With HISS, we obtain for cubic CuCoMo6 (space group Pm-3) (remark: doubtful) a largest spin moment on one atom of 2.370 μB.

Calculations on orthorhombic Zn4CuRu (space group Cmmm) with r2SCAN yield an absorption of a small sphere in water (400 to 700 nm) of 21 μm²/μm³ and an absorption of a small sphere in water (700 to 1350 nm) of 6.8 μm²/μm³.

Calculations on a Cu antisite on the Hg site (CuHg) in stannite-type SnHgCu2Te4 with HSE06 yield a transition level above valence band (0/-1) of 0.03 eV and a transition level below conduction band (0/-1) of 0.36 eV.

With r²SCAN+rVV10, we obtain for monoclinic BiMg2KSe (space group P21/m) a density of 4.12 g/cm³, an energy above competing phases of 27 meV/atom and a cohesive energy of 2.90 eV/atom.

Calculations on cubic Ga2Sc6C (space group Fm-3m) with r2SCAN yield an absorption of a small sphere in water (400 to 700 nm) of 16 μm²/μm³ and an absorption of a small sphere in water (700 to 1350 nm) of 4.8 μm²/μm³.

Calculations on monoclinic Na2KPO3S (space group Cm) with r2SCAN yield a volume of 16.4 Å³ per atom.

Calculations on rhombohedral GaFe3O6 (space group R3) with HSE06 yield a theoretical least direct gap of 3.54 eV, a density of 5.55 g/cm³ and an energy above competing phases of 27 meV/atom.

With r2SCAN, we obtain for tetragonal InNaTe2 (space group I-42d) (remark: without LO-TO splitting) a highest zone-center phonon frequency of 171 cm⁻¹.